hexagonal close-packed Li | vdW-DF2 | unit cell volume 39.15 Å³ | number of atoms in the cell 2
Cs3Ag2PdF9 (P-3m1) | r²SCAN | unit cell volume 261.8 Å³ | number of formula units Z 1
Eu2Zn3In (Cm) | r²SCAN | unit cell volume (12 atoms) 281.3 Å³ | volume per atom 23.44 Å³
WC-type MoN (P-6m2) | r²SCAN | unit cell volume 20.15 Å³ | number of atoms in the cell 2
W3Ta (Pm-3n) | revTPSS | unit cell volume 132.4 Å³ | number of atoms in the cell 8
Mo2Ta2CN3 (P3m1) | GGA-PBE | unit cell volume (8 atoms) 85.49 Å³
L12 AuCu3 (Pm-3m) | EAM (force field) | unit cell volume 52.10 Å³ | number of formula units Z 1
InAlO3 (P6_3/mmc) | r2SCAN+rVV10 | unit cell volume 107.9 Å³ | number of formula units Z 2
Ag2MnInS4 (I-4) | r²SCAN | unit cell volume 369.1 Å³ | number of formula units Z 2
MgHg2S3 (Cc) | SevenNet-l3i5 (machine-learned potential) | unit cell volume (Z = 4) 618.8 Å³
Al7Sb5As2 (R3m) | HSE | unit cell volume (hexagonal axes) 1153 Å³ | number of formula units Z 3
YTaO4 (Cmmm) | WC | unit cell volume (Z = 2) 157.6 Å³
La2Au4AgAl (R-3m) | MACE-MPA-0 (machine-learned potential) | unit cell volume (hexagonal axes, 24 atoms) 549.0 Å³
Ni2MnSn (P4/mmm) | r²SCAN | unit cell volume 164.5 Å³ | number of formula units Z 3 | volume per atom 13.71 Å³
AgBiP2S6 (P-1) | DFT-LDA | unit cell volume 414.0 Å³ | number of atoms in the cell 20 | volume per atom 20.70 Å³
V7Fe (I4/mmm) | HSE | unit cell volume 200.1 Å³ | number of formula units Z 2
ScPb2SbO6 (P4/mmm) | CHGNet 0.3.0 (machine-learned potential) | unit cell volume 138.1 Å³ | number of atoms in the cell 10
BiCrTeO6 (P-31c) | r²SCAN | unit cell volume 231.3 Å³ | number of atoms in the cell 18
VHfNbC3 (P-3m1) | r²SCAN | unit cell volume (Z = 2) 130.3 Å³
B4PAsSb2 (Pmm2) | PBEsol+D4+SOC | unit cell volume (8 atoms) 118.2 Å³
CuSnSbS4 (P4122) | r2SCAN+rVV10 | unit cell volume 602.6 Å³ | number of atoms in the cell 28 | volume per atom 21.52 Å³
Mg3ScN3 (R-3m) | r²SCAN | unit cell volume (hexagonal axes) 533.4 Å³ | number of formula units Z 6
rocksalt LaTe | r²SCAN | unit cell volume 273.8 Å³ | number of formula units Z 4 | volume per atom 34.22 Å³
LiAlO2 (P4_12_12) | rigid-ion Morse (force field) | unit cell volume (16 atoms) 160.3 Å³
HfVSiGe (Pmm2) | GGA-PBEsol | unit cell volume (8 atoms) 126.4 Å³ | volume per atom 15.80 Å³
ScIrGa (P-62m) | r2SCAN+SOC | unit cell volume (9 atoms) 152.7 Å³
Cd3ZnSSe3 (P3m1) | Stillinger-Weber (force field) | unit cell volume 204.3 Å³ | number of formula units Z 1
Sr2CdBi2 (Cmc21) | r2SCAN+rVV10 | unit cell volume (Z = 4) 697.2 Å³
NiHfAs2 (Pnma) | r²SCAN | unit cell volume (16 atoms) 265.6 Å³
LaIrSi3 (I4mm) | GGA-PBEsol | unit cell volume (Z = 2) 177.9 Å³
ScFe3C (Pm-3m) | r²SCAN | unit cell volume 60.00 Å³ | number of atoms in the cell 5
MgYPt2 (P4/mmm) | HSEsol+SOC | unit cell volume 71.92 Å³ | number of formula units Z 1